r²SCAN run on ZrVSi (I4/mmm) finished: ε2^inter(0.5 eV) = 45, ε2^inter(0.75 eV) = 34, ε2^inter(1 eV) = 32, ε2^inter(1.25 eV) = 30, ε2^inter(1.5 eV) = 29, ε2^inter(2 eV) = 22
r²SCAN run on VWCr2 (F-43m, No. 216) finished: ε2^inter(3 eV) = 27, ε2^inter(5 eV) = 16
r²SCAN run on Ca2LaIr (Pnma, No. 62) finished: ε2^inter(3 eV) = 9.4, ε2^inter(5 eV) = 5.0
r²SCAN run on Hf2V3Mn (R-3m, No. 166) finished: ε2^inter(0.5 eV) = 82, ε2^inter(0.75 eV) = 42, ε2^inter(1 eV) = 31, ε2^inter(1.25 eV) = 36, ε2^inter(1.5 eV) = 37, ε2^inter(2 eV) = 33
r²SCAN run on Sm2Ru5Ga9 (I4/mmm, No. 139) finished: ε2^inter(0.5 eV) = 11, ε2^inter(0.75 eV) = 14, ε2^inter(1 eV) = 20, ε2^inter(1.25 eV) = 32, ε2^inter(1.5 eV) = 25, ε2^inter(2 eV) = 18
r²SCAN run on YNi3P2 (C2/m, No. 12) finished: ε2^inter(0.5 eV) = 54, ε2^inter(0.75 eV) = 44, ε2^inter(1 eV) = 34, ε2^inter(1.25 eV) = 25, ε2^inter(1.5 eV) = 21, ε2^inter(2 eV) = 15
r²SCAN run on Mg3IrCu (Cmcm) finished: ε2^inter(0.5 eV) = 95, ε2^inter(0.75 eV) = 61, ε2^inter(1 eV) = 37, ε2^inter(1.25 eV) = 23, ε2^inter(1.5 eV) = 16, ε2^inter(2 eV) = 12
r²SCAN run on Au2PdIn (F-43m, No. 216) finished: ε2^inter(3 eV) = 9.0, ε2^inter(5 eV) = 6.2
r²SCAN run on Pd9AlSn2 (P4/mmm, No. 123) finished: ε2^inter(0.5 eV) = 43, ε2^inter(0.75 eV) = 31, ε2^inter(1 eV) = 27, ε2^inter(1.25 eV) = 43, ε2^inter(1.5 eV) = 49, ε2^inter(2 eV) = 33
r²SCAN run on Hf2AuAl3 (R-3m, No. 166) finished: ε2^inter(3 eV) = 13, ε2^inter(5 eV) = 13
r²SCAN run on Ca2Pd7ZnP3 (I-4m2, No. 119) finished: ε2^inter(3 eV) = 9.9, ε2^inter(5 eV) = 5.0
r²SCAN run on Zn3Al5 (P4/mmm, No. 123) finished: ε2^inter(3 eV) = 8.1, ε2^inter(5 eV) = 1.7
r²SCAN run on Ta4W3 (Cm, No. 8) finished: ε2^inter(0.5 eV) = 82, ε2^inter(0.75 eV) = 57, ε2^inter(1 eV) = 28, ε2^inter(1.25 eV) = 20, ε2^inter(1.5 eV) = 18, ε2^inter(2 eV) = 20
r²SCAN run on SrMgAl (Imma, No. 74) finished: ε2^inter(3 eV) = 7.8, ε2^inter(5 eV) = 3.1
r²SCAN run on Y2ScZrAs4 (P2/m) finished: ε2^inter(0.5 eV) = 1.9, ε2^inter(0.75 eV) = 3.6, ε2^inter(1 eV) = 4.8, ε2^inter(1.25 eV) = 6.5, ε2^inter(1.5 eV) = 7.5, ε2^inter(2 eV) = 9.9
r²SCAN run on Ca2Pd4Ga3Sn (P-4m2, No. 115) finished: ε2^inter(0.5 eV) = 69, ε2^inter(0.75 eV) = 56, ε2^inter(1 eV) = 39, ε2^inter(1.25 eV) = 31, ε2^inter(1.5 eV) = 22, ε2^inter(2 eV) = 10
r²SCAN run on Ag2Au8Zn (C2/m, No. 12) finished: ε2^inter(3 eV) = 6.9, ε2^inter(5 eV) = 4.3
r2SCAN+rVV10 run on Ba2PdAs2 (C2/m, No. 12) finished: ε2^inter(3 eV) = 8.5, ε2^inter(5 eV) = 6.9
r²SCAN run on La3Y5S8 (R-3m) finished: ε2^inter(0.5 eV) = 21, ε2^inter(0.75 eV) = 6.1, ε2^inter(1 eV) = 3.0, ε2^inter(1.25 eV) = 2.1, ε2^inter(1.5 eV) = 1.6, ε2^inter(2 eV) = 2.0
r²SCAN run on Ir2CrGe (I4/mmm, No. 139) finished: ε2^inter(3 eV) = 29, ε2^inter(5 eV) = 10
r²SCAN run on Y3Mg3CuAg2 (P-62m) finished: ε2^inter(0.5 eV) = 110, ε2^inter(0.75 eV) = 45, ε2^inter(1 eV) = 25, ε2^inter(1.25 eV) = 21, ε2^inter(1.5 eV) = 23, ε2^inter(2 eV) = 14
r²SCAN run on CaSn7 (Fm-3m, No. 225) finished: ε2^inter(3 eV) = 6.7, ε2^inter(5 eV) = 2.9
r²SCAN run on Cu2O2F (I4/mmm, No. 139) finished: ε2^inter(0.5 eV) = 1.6, ε2^inter(0.75 eV) = 13, ε2^inter(1 eV) = 13, ε2^inter(1.25 eV) = 17, ε2^inter(1.5 eV) = 19, ε2^inter(2 eV) = 6.0
r²SCAN run on Sr2Ni4Sb3As (P-4m2, No. 115) finished: ε2^inter(3 eV) = 6.9, ε2^inter(5 eV) = 6.9
r²SCAN run on ordered Zr0.5Ti0.5Ir (P4/mmm, No. 123) finished: ε2^inter(3 eV) = 20, ε2^inter(5 eV) = 16
r²SCAN run on La3Pd3Ga8 (Immm, No. 71) finished: ε2^inter(0.5 eV) = 32, ε2^inter(0.75 eV) = 29, ε2^inter(1 eV) = 33, ε2^inter(1.25 eV) = 32, ε2^inter(1.5 eV) = 33, ε2^inter(2 eV) = 30
r²SCAN run on BaAu2GaAl (I-4m2) finished: ε2^inter(3 eV) = 8.3, ε2^inter(5 eV) = 5.1
r²SCAN run on La2Cu15Ag2 (R-3m, No. 166) finished: ε2^inter(0.5 eV) = 147, ε2^inter(0.75 eV) = 87, ε2^inter(1 eV) = 55, ε2^inter(1.25 eV) = 33, ε2^inter(1.5 eV) = 18, ε2^inter(2 eV) = 11
r²SCAN run on CaAu2Ge (Pnma, No. 62) finished: ε2^inter(0.5 eV) = 84, ε2^inter(0.75 eV) = 52, ε2^inter(1 eV) = 34, ε2^inter(1.25 eV) = 19, ε2^inter(1.5 eV) = 14, ε2^inter(2 eV) = 11
r²SCAN run on La3Mg2Ga9 (Immm, No. 71) finished: ε2^inter(3 eV) = 19, ε2^inter(5 eV) = 6.7
r²SCAN run on TbPtAl (Pnma, No. 62) finished: ε2^inter(0.5 eV) = 45, ε2^inter(0.75 eV) = 45, ε2^inter(1 eV) = 43, ε2^inter(1.25 eV) = 35, ε2^inter(1.5 eV) = 25, ε2^inter(2 eV) = 14
r²SCAN run on Cu3Ag2Au2 (C2/m, No. 12) finished: ε2^inter(0.5 eV) = 87, ε2^inter(0.75 eV) = 29, ε2^inter(1 eV) = 11, ε2^inter(1.25 eV) = 5.3, ε2^inter(1.5 eV) = 3.0, ε2^inter(2 eV) = 5.1